- Nb3Ge (P42/n): DFT-r2SCAN average volume of niobium atoms by Bader partitioning 17.0 Å3, average volume of germanium atoms by Bader partitioning 18.9 Å3
- Ti₂PtC (#166): DFT-r2SCAN average volume of titanium atoms by Bader partitioning 8.9 Å3, average volume of platinum atoms by Bader partitioning 22.2 Å3, average volume of carbon atoms by Bader partitioning 12.3 Å3
- RuCuZn (#129): DFT-r2SCAN average volume of ruthenium atoms by Bader partitioning 14.5 Å3, average volume of copper atoms by Bader partitioning 12.2 Å3, average volume of zinc atoms by Bader partitioning 11.8 Å3
- La8Sb3AsTe4 (R-3m): r2SCAN+rVV10 average volume of lanthanum atoms by Bader partitioning 24.5 Å3, average volume of antimony atoms by Bader partitioning 43.5 Å3, average volume of arsenic atoms by Bader partitioning 37.6 Å3, average volume of tellurium atoms by Bader partitioning 43.7 Å3
- Hf₇Ni₃ (#186): DFT-r2SCAN average volume of hafnium atoms by Bader partitioning 17.8 Å3, average volume of nickel atoms by Bader partitioning 21.4 Å3
- C₁₄H₁₄B₂CuN₂O₈S₄ (#2): r2SCAN+rVV10 average volume of sulfur atoms by Bader partitioning 25.0 Å3
- Ce₃BiO₄Cl₄ (#25): r2SCAN+U average volume of cerium atoms by Bader partitioning 18.1 Å3, average volume of bismuth atoms by Bader partitioning 19.3 Å3, average volume of oxygen atoms by Bader partitioning 12.5 Å3, average volume of chlorine atoms by Bader partitioning 26.5 Å3
- CsLuPo₂ (#166): r2SCAN+rVV10 average volume of cesium atoms by Bader partitioning 40.4 Å3, average volume of lutetium atoms by Bader partitioning 17.1 Å3, average volume of polonium atoms by Bader partitioning 51.4 Å3
- La₄CoAu₂ (#12): DFT-r2SCAN average volume of lanthanum atoms by Bader partitioning 27.0 Å3, average volume of cobalt atoms by Bader partitioning 24.8 Å3, average volume of gold atoms by Bader partitioning 34.6 Å3
- TlRuF5 (C2/c): DFT-r2SCAN average volume of thallium atoms by Bader partitioning 28.5 Å3, average volume of ruthenium atoms by Bader partitioning 10.7 Å3, average volume of fluorine atoms by Bader partitioning 14.9 Å3
- NiSbP (#14): DFT-r2SCAN average volume of nickel atoms by Bader partitioning 12.1 Å3, average volume of antimony atoms by Bader partitioning 21.8 Å3, average volume of phosphorus atoms by Bader partitioning 17.9 Å3
- Mg₃IrPd₂Sn₃ (#189): DFT-r2SCAN average volume of magnesium atoms by Bader partitioning 5.8 Å3, average volume of iridium atoms by Bader partitioning 30.2 Å3, average volume of palladium atoms by Bader partitioning 23.0 Å3, average volume of tin atoms by Bader partitioning 24.1 Å3
- ZrNi₁₅In₄ (#123): DFT-r2SCAN average volume of zirconium atoms by Bader partitioning 11.9 Å3, average volume of nickel atoms by Bader partitioning 12.3 Å3, average volume of indium atoms by Bader partitioning 14.1 Å3
- Ti₂Fe (#63): DFT-r2SCAN average volume of titanium atoms by Bader partitioning 12.3 Å3, average volume of iron atoms by Bader partitioning 18.6 Å3
- Co₈N (#225): DFT-r2SCAN average volume of cobalt atoms by Bader partitioning 10.6 Å3, average volume of nitrogen atoms by Bader partitioning 7.6 Å3
- ZnNiSnF₆ (#149): r2SCAN+U average volume of zinc atoms by Bader partitioning 8.6 Å3, average volume of nickel atoms by Bader partitioning 8.8 Å3, average volume of tin atoms by Bader partitioning 20.0 Å3, average volume of fluorine atoms by Bader partitioning 14.5 Å3
- TiInBi (#46): DFT-r2SCAN average volume of titanium atoms by Bader partitioning 13.3 Å3, average volume of indium atoms by Bader partitioning 26.4 Å3, average volume of bismuth atoms by Bader partitioning 31.8 Å3
- Ag₂Zn₃Al₄ (#156): DFT-r2SCAN average volume of silver atoms by Bader partitioning 18.3 Å3, average volume of zinc atoms by Bader partitioning 15.9 Å3, average volume of aluminum atoms by Bader partitioning 15.0 Å3
- Ag4ZnIn (C2/m): DFT-r2SCAN average volume of silver atoms by Bader partitioning 18.1 Å3, average volume of zinc atoms by Bader partitioning 14.3 Å3, average volume of indium atoms by Bader partitioning 18.7 Å3
- Ag₃OF (#12): DFT-r2SCAN average volume of silver atoms by Bader partitioning 17.4 Å3, average volume of oxygen atoms by Bader partitioning 11.0 Å3, average volume of fluorine atoms by Bader partitioning 11.3 Å3
- Y₈AuSe₄S₃ (#166): DFT-r2SCAN average volume of yttrium atoms by Bader partitioning 15.8 Å3, average volume of gold atoms by Bader partitioning 35.5 Å3, average volume of selenium atoms by Bader partitioning 31.8 Å3, average volume of sulfur atoms by Bader partitioning 27.9 Å3
- Cs₂HgU₂Te₆ (#12): r2SCAN+rVV10 average volume of cesium atoms by Bader partitioning 40.4 Å3, average volume of mercury atoms by Bader partitioning 27.1 Å3, average volume of uranium atoms by Bader partitioning 23.1 Å3, average volume of tellurium atoms by Bader partitioning 47.8 Å3
- Sr₄Sn₄O₁₁ (#6): DFT-r2SCAN average volume of strontium atoms by Bader partitioning 16.3 Å3, average volume of tin atoms by Bader partitioning 12.4 Å3, average volume of oxygen atoms by Bader partitioning 13.7 Å3
- C6H11NO2 (P21/c): r2SCAN+rVV10 average volume of carbon atoms by Bader partitioning 7.5 Å3, average volume of hydrogen atoms by Bader partitioning 5.6 Å3, average volume of oxygen atoms by Bader partitioning 16.9 Å3, average volume of nitrogen atoms by Bader partitioning 13.1 Å3